Calculated properties

r²SCAN gives LaNb2Si2C (space group P4/mmm, no. 123) a volume of the unit cell (Z = 1) of 106.5 Å³ and a volume per atom of 17.75 Å³. r²SCAN gives ordered Al2STe0.5Se1.5 (space group P1, no. 1) a volume of the unit cell (10 atoms) of 257.5 Å³.